Computed values

With PBEsol, we obtain for Ag4AuCuSn6 (R-3) a unit cell volume (hexagonal axes) of 783.6 Å³ and a number of formula units Z of 3. Calculations on AcAgPo2 (R-3m) with r2SCAN+rVV10 yield a unit cell volume (hexagonal axes) of 421.4 Å³ and a number of atoms in the cell of 12. Calculations on corundum-type rhodium(III) oxide with r²SCAN yield a unit cell volume (hexagonal axes) of 317.4 Å³ and a number of atoms in the cell of 30. With r²SCAN, we obtain for Ra2TiTaO6 (Fm-3m) a unit cell volume (40 atoms) of 555.2 Å³.